{"compound": "Mo2AsP", "space_group": "P-6m2", "method": "r²SCAN", "formation energy [eV/atom]": -0.49}
{"compound": "Ca-Zn-Pb compound CaZnPb", "space_group": "P63mc", "method": "PBEsol with the coupling to phonons", "Sommerfeld coefficient γ [mJ/(mol K²)]": 1.13}
{"compound": "NaTi2N3", "space_group": "Imm2", "method": "GGA-PBEsol", "density [g/cm³]": 4.03}
{"compound": "Rb2MgSb4O12", "space_group": "P-31m", "method": "r2SCAN+rVV10", "shear modulus [GPa]": 20, "Young's modulus [GPa]": 53}